DFT results

We ran DFT-r2SCAN on RuNi₄Mo (No. 12) and found that its magnetic moment at the Mo site is -0.04 μ_B and its magnetic moment at the Ru site is 0.37 μ_B.

We ran r2SCAN+U on NiRhF6 (Fm-3m) and found that its magnetic moment at the Ni site is 1.75 μ_B and its magnetic moment at the Rh site is 0.63 μ_B.

When VKCsBr₆ (No. 8) is calculated with r2SCAN+U+rVV10, the magnetic moment at the V site is 1.11 μ_B.

We ran DFT-r2SCAN on Fe₁₄VGe (No. 65) and found that its magnetic moment at the V site is -1.74 μ_B and its magnetic moment at the Ge site is -0.07 μ_B.

We ran r2SCAN+rVV10 on La₄GeSb₂ (No. 122) and found that its magnetic moment at the La site is 0.13 μ_B.

We ran r2SCAN+rVV10 on NpCs₃O₂Cl₄ (No. 15) and found that its magnetic moment at the Np site is 1.54 μ_B and its magnetic moment at the O site is -0.08 μ_B.

When spinel CoFe2O4 (Fd-3m) is calculated with r2SCAN+U, the magnetic moment at the Co site is -2.44 μ_B, the magnetic moment at the Fe site is 4.00 μ_B and the magnetic moment at the O site is 0.26 μ_B.

When Na2Sc2PaS6 (C2/m) is calculated with DFT-r2SCAN, the magnetic moment at the Pa site is 0.87 μ_B.